* WRuNi$_2$ in I4/mmm: PBEsol orientation-averaged ρλ product 9.216 10⁻¹⁶ Ω m², product of resistivity and electron mean free path in the ab plane 9.385 10⁻¹⁶ Ω m², ρ$_{0λ}$ along c 8.896 10⁻¹⁶ Ω m², ν$_H$ 0.313, aggregate compressional wave velocity V$_P$ 5.822 km s⁻¹, polycrystalline shear wave velocity 3.036 km s⁻¹
* TiV3C2 in P3m1, on the lattice of TiTa3C2: PBEsol orientation-averaged ρλ product 20.34 10⁻¹⁶ Ω m², product of resistivity and electron mean free path in the ab plane 21.96 10⁻¹⁶ Ω m², ρ$_{0λ}$ along c 17.73 10⁻¹⁶ Ω m²